Q: What does r2SCAN+rVV10 give for Cl₆ErInSr (space group P3̄1c)?
A: The electron mass (in the ab plane) is 2.6 m_e and the electron mass (along c) is 0.97 m_e.

Q: What does r2SCAN+rVV10 give for DyK₂TbTe₄ (space group P2/m)?
A: The electron mass (along b) is 0.41 m_e, the electron mass (at 2° from a) is 0.42 m_e and the electron mass (at 2° from the normal to the ab plane) is 0.74 m_e.

Task: estimate the r2SCAN+rVV10 result for Rb4KTl3Br8 (space group R-3m).
Answer: electron mass (in the ab plane) 0.44 m_e and electron mass (along c) 0.88 m_e

Task: estimate the r2SCAN meta-GGA result for ClGeO₄Pa (space group C2/m).
Answer: electron mass (along b) 44 m_e and electron mass (at 18° from c) 49 m_e

Q: What does r2SCAN+U give for Bi₃LaNi₄O₁₂ (space group P1)?
A: The electron mass (at 13° from [011]) is 3.9 m_e, the electron mass (at 7° from [01−1]) is 5.5 m_e and the electron mass (at 7° from the normal to the bc plane) is 14 m_e.

Task: estimate the r2SCAN+U result for AgMgNiF6 (space group C2/c).
Answer: electron mass (at 27° from [101]) 1.4 m_e, electron mass (at 6° from [10−1]) 4.4 m_e and electron mass (along b) 20 m_e

Q: What does r2SCAN meta-GGA give for CaHgO₄Pb (space group P2/m)?
A: The electron mass (at 7° from [10−1]) is 0.23 m_e, the electron mass (along b) is 0.25 m_e and the electron mass (at 23° from the normal to the bc plane) is 0.26 m_e.

Task: estimate the r2SCAN meta-GGA result for Sr3B2N4 (space group Immm).
Answer: electron mass (along b) 0.41 m_e, electron mass (along a) 0.47 m_e and electron mass (along c) 0.78 m_e

Task: estimate the r2SCAN+rVV10 result for H₄I₃N (space group Pnma).
Answer: electron mass (along a) 1.1 m_e, electron mass (along c) 1.6 m_e and electron mass (along b) 4.7 m_e

Task: estimate the r2SCAN meta-GGA result for B₃Ba₄KO₉ (space group Ama2).
Answer: electron mass (along a) 0.54 m_e, electron mass (along b) 0.55 m_e and electron mass (along c) 0.72 m_e

Task: estimate the r2SCAN meta-GGA result for chalcopyrite P₂SiZn.
Answer: electron mass (in the ab plane) 0.29 m_e and electron mass (along c) 0.76 m_e
In the lab, it shows an electron mass of 0.11 m_e (300 K, Hall effect).

Q: What does r2SCAN+rVV10 give for AgBiCsRb (space group Ama2)?
A: The electron mass (along b) is 0.19 m_e, the electron mass (along a) is 0.23 m_e and the electron mass (along c) is 0.25 m_e.

Q: What does r2SCAN meta-GGA give for Ba₃Eu₂N₆Si₂ (space group C2/c)?
A: The electron mass (at 22° from a) is 1.1 m_e, the electron mass (at 8° from [101]) is 1.8 m_e and the electron mass (along b) is 2.5 m_e.

Q: What does r2SCAN+U give for La₅MnO₁₆Os₃ (space group P1̄)?
A: The electron mass (at 17° from the normal to the ac plane) is 1.6 m_e and the electron mass (at 17° from a) is 1.7 m_e.

Task: estimate the r2SCAN meta-GGA result for RbCoIrS3 (space group P21/m).
Answer: electron mass (at 3° from [101]) 5.0 m_e and electron mass (along b) 18 m_e

Task: estimate the r2SCAN meta-GGA result for CsCaAlF6 (space group Imma).
Answer: electron mass (along a) 0.51 m_e, electron mass (along b) 0.53 m_e and electron mass (along c) 0.53 m_e

Task: estimate the r2SCAN meta-GGA result for CdCrO₈Pa₂ (space group I4̄).
Answer: electron mass (in the ab plane) 6.3 m_e and electron mass (along c) 13 m_e

Q: What does r2SCAN meta-GGA give for WCr2Si6 (space group C222)?
A: The electron mass (along a) is 0.77 m_e, the electron mass (along b) is 0.87 m_e and the electron mass (along c) is 1.1 m_e.

Q: What does r2SCAN+rVV10 give for ordered K₁.₅Na₀.₅AgSb (space group Pm)?
A: The electron mass (along b) is 0.18 m_e, the electron mass (at 12° from c) is 0.65 m_e and the electron mass (at 12° from the normal to the bc plane) is 1.0 m_e.

Task: estimate the r2SCAN meta-GGA result for Cl₂KO₄Sb₃ (space group Amm2).
Answer: electron mass (along a) 0.43 m_e, electron mass (along b) 0.45 m_e and electron mass (along c) 49 m_e

Q: What does r2SCAN+rVV10 give for Ag₂AuCl₈Np (space group P1̄)?
A: The electron mass (along [01−1]) is 3.8 m_e.

Q: What does r2SCAN meta-GGA give for KLiO₅Si₂ (space group P2₁)?
A: The electron mass (at 11° from c) is 0.49 m_e, the electron mass (along b) is 0.51 m_e and the electron mass (at 11° from the normal to the bc plane) is 0.54 m_e.

Task: estimate the r2SCAN meta-GGA result for CaO₈P₂Zr (space group C2/m).
Answer: electron mass (along b) 1.1 m_e, electron mass (at 15° from c) 2.9 m_e and electron mass (at 15° from the normal to the bc plane) 3.5 m_e

Q: What does r2SCAN meta-GGA give for BiLiMgO₄ (space group Imma)?
A: The electron mass (along b) is 0.38 m_e, the electron mass (along c) is 0.39 m_e and the electron mass (along a) is 0.45 m_e.

Q: What does r2SCAN meta-GGA give for perovskite CuF₃Rb (space group I4/mcm)?
A: The electron mass (in the ab plane) is 9.6 m_e and the electron mass (along c) is 1.5 m_e.

Q: What does r2SCAN+rVV10 give for In₂S₄Sr (space group Cccm)?
A: The electron mass (along a) is 0.20 m_e, the electron mass (along c) is 0.42 m_e and the electron mass (along b) is 0.44 m_e.

Q: What does r2SCAN+rVV10 give for KS₄Ta (space group C2/c)?
A: The electron mass (at 2° from c) is 0.28 m_e, the electron mass (at 2° from the normal to the bc plane) is 0.89 m_e and the electron mass (along b) is 1.1 m_e.

Task: estimate the r2SCAN meta-GGA result for C₂Na₂Pd (space group P3̄m1).
Answer: electron mass (in the ab plane) 0.36 m_e and electron mass (along c) 0.16 m_e

Task: estimate the r2SCAN meta-GGA result for 2H-LiTaSe2 (space group P63/mmc).
Answer: electron mass (in the ab plane) 0.61 m_e and electron mass (along c) 0.39 m_e

Q: What does r2SCAN meta-GGA give for Li2Ca4Si4O13 (space group P-1)?
A: The electron mass (at 6° from a) is 0.49 m_e, the electron mass (at 11° from b) is 0.53 m_e and the electron mass (at 8° from the normal to the ab plane) is 0.54 m_e.

Q: What does r2SCAN+rVV10 give for C₁₂H₁₀Cl₂N₄Zn (space group C2/c)?
A: The electron mass (along a) is 3.3 m_e and the electron mass (along b) is 4.2 m_e.

Q: What does r2SCAN+U give for KVOF3 (space group C2/m)?
A: The electron mass (along b) is 5.3 m_e.